{"compound": "cubic SrTiO3", "space_group": "Pm-3m", "system": "As substituting for O, 1 in 24", "method": "r2SCAN", "remark": "doubtful: the cell's symmetry or starting geometry may have kept it from a lower structure", "doped-site bond distance d_avg, averaged over the 2 nearest neighbours [angstrom]": 2.283, "volume change per atom [%]": 5.017}